Computed values

SevenNet-l3i5 (machine-learned potential) predicts that rhombohedral perovskite potassium niobate has a volume of the conventional unit cell (hexagonal axes) of 205.3 Å³ and a number of atoms in the cell of 15. r2SCAN predicts that In2Zr3N (P4_132) has a volume of the conventional unit cell (Z = 4) of 438.5 Å³. r2SCAN gives BaZnOTe (P63mc) a volume of the conventional unit cell (8 atoms) of 207.2 Å³. LDA predicts that AlInAsSb (Pmm2) has a volume of the conventional unit cell of 111.0 Å³ and a number of formula units Z of 1. r2SCAN+rVV10 predicts that ScPSe (P4/nmm) has a volume of the conventional unit cell of 108.0 Å³ and a number of atoms in the cell of 6. HSE06 predicts that AlIn2PAs2 (I-4m2) has a volume of the conventional unit cell (Z = 2) of 306.3 Å³. r2SCAN predicts that Al2Sr3N4 (Pnna) has a volume of the conventional unit cell of 564.1 Å³ and a number of atoms in the cell of 36. PBEsol predicts that Be5MgS2Te4 (P3m1) has a volume of the conventional unit cell of 250.3 Å³ and a number of atoms in the cell of 12. r2SCAN+rVV10 gives tin monophosphide (SnP) (C2/m) a volume of the conventional unit cell of 611.0 Å³ and a number of atoms in the cell of 24. HSE06 gives W3CrSi2C6 (P3m1) a volume of the conventional unit cell (12 atoms) of 140.7 Å³ and a volume per atom of 11.72 Å³. PET-OMat-S+D3(BJ) (machine-learned potential) gives Hf3Si3N8 (R3) a volume of the conventional unit cell (hexagonal axes, 42 atoms) of 485.6 Å³ and a volume per atom of 11.56 Å³. r2SCAN gives Sc2CuIn (P4/mmm) a volume of the conventional unit cell (Z = 1) of 78.69 Å³.